Calculated properties

## Lu2CI2 [R-3m]
r2SCAN+rVV10 results
unit-cell volume (hexagonal axes, 15 atoms): 378.0 Å³

## PdMg11Ba [C2/m]
r²SCAN results
unit cell volume: 623.2 Å³
number of formula units Z: 2
volume per atom: 23.97 Å³

## AlGa3In2P6 [Cm]
PBEsol results
volume of the conventional unit cell (Z = 2): 523.9 Å³
volume per atom: 21.83 Å³

## NpCaLi2Cl8 [P-1]
r2SCAN+U results
conventional cell volume (Z = 1): 331.0 Å³

## GaTaO2 [P21/m]
r²SCAN results
unit-cell volume (48 atoms): 720.5 Å³

## TiZr2WN4 [P4/mmm]
PET-OMat-S (machine-learned potential) results
unit cell volume (8 atoms): 88.44 Å³

## Mo2Zr2Se3Te5 [P3m1]
rev-vdW-DF2 results
unit cell volume: 307.1 Å³
number of atoms in the cell: 12

## berndtite (tin(IV) sulfide) [P-3m1]
PBE+D3 results
volume of the conventional unit cell (Z = 1): 70.07 Å³

## Sn3GeO8 [Cmmm]
PBE results
volume of the conventional unit cell: 285.2 Å³
number of formula units Z: 2
volume per atom: 11.88 Å³

## AgCuCoSn [Pmmm]
r²SCAN results
conventional cell volume: 59.03 Å³
number of formula units Z: 1

## InIrPdCa2 [Pmmm]
r²SCAN results
cell volume: 225.9 Å³
number of formula units Z: 2
volume per atom: 22.59 Å³

## InAgLi2 [F-43m]
r²SCAN results
conventional cell volume (16 atoms): 279.8 Å³